First-principles data

[DFT (r2SCAN)] Ca3TiO5 (#166): unit cell volume (hexagonal axes) = 3141 Å³, number of formula units Z = 24
[r²SCAN+D3(BJ)-ATM] InGaSSe (#156): cell volume V (4 atoms) = 102.3 Å³, volume per atom = 25.58 Å³